Calculated properties

1. CsCdClBr2 (space group P21/m): WC unit-cell volume (Z = 2) 338.2 Å³
2. BiGaSb$_{2}$S$_{6}$ (space group R3m, #160): HSE06+D3(BJ) unit cell volume (hexagonal axes) 663.4 Å³, number of atoms in the cell 30
3. fluorite-type CoSi2 (space group Fm-3m): r2SCAN+rVV10 volume of the unit cell (Z = 4) 149.4 Å³
4. zinc-blende InP: PET-OMat-S (machine-learned potential) unit-cell volume 211.6 Å³, number of formula units Z 4, volume per atom 26.45 Å³
5. VIrGe (space group Pnma, #62): DFT-r2SCAN cell volume (Z = 4) 179.0 Å³
6. BaZn2(AsO4)2 (space group P21/c): r2SCAN+rVV10 volume of the conventional unit cell 676.5 Å³, number of formula units Z 4
7. SrCd2As2 (space group P-3m1): r2SCAN+rVV10 unit-cell volume 127.2 Å³, number of atoms in the cell 5
8. Hf$_{5}$Te$_{4}$ (space group I4/m, #87): DFT-r2SCAN cell volume V 433.9 Å³, number of formula units Z 2, volume per atom 24.11 Å³